1. ZnGa2SeS3 in P1, p-type transport: r2SCAN with spin–orbit coupling Seebeck coefficient S at T = 900 K and doping concentration 1e+18 cm⁻³ 755 uV/K, Seebeck coefficient S at T = 900 K and doping concentration 1e+19 cm⁻³ 557 uV/K, Seebeck coefficient S at T = 900 K and doping concentration 1e+20 cm⁻³ 362 uV/K, Seebeck coefficient S at T = 900 K and doping concentration 1e+21 cm⁻³ 186 uV/K
2. CsAgO(110)/AgAlTe2(101) interface: r2SCAN+rVV10 ideal work of separation 0.92 J/m², shortest interatomic distance across the interface 1.74 Å, interfacial dipole energy -3.69 eV
3. MgZrZn6 in Amm2: r²SCAN modulus of elasticity in shear 43.4 GPa, Young's modulus 112 GPa, Poisson's coefficient ν 0.29, density 6.60 g/cm³, bulk modulus 89.8 GPa, universal anisotropic index 1.1
4. CaFe2SiC in Cmcm: r²SCAN atomic volume 13.5 Å³ per atom